Calculated properties

Formula  Symmetry  Functional  Remark  Result
orthorhombic Y3Cu2Ga(010) surface  Cmcm, No. 63  the study of adsorption in HSE06 (starting from r2SCAN+rVV10's structures)  -  energy of hydrogen adsorption with the Heyd–Scuseria–Ernzerhof (HSE06) functional -0.822 eV
cubic Nb3Te(110) surface  Pm-3n, No. 223  the study of adsorption in HSE06 (starting from r2SCAN's structures)  -  energy of hydrogen adsorption with the Heyd–Scuseria–Ernzerhof (HSE06) functional -0.81 eV; energy of nitrogen adsorption with the Heyd–Scuseria–Ernzerhof (HSE06) functional -2.01 eV; difference in adsorption energies (H minus N) at the HSE06 level 1.20 eV
trigonal Hf5ZrN6(10-10) surface  P3m1, No. 156  the study of adsorption in HSE06 (starting from r2SCAN's structures)  on one of two sides that nearly tie  energy of hydrogen adsorption with the Heyd–Scuseria–Ernzerhof (HSE06) functional -0.91 eV; difference in adsorption energies (H minus N) at the HSE06 level 0.06 eV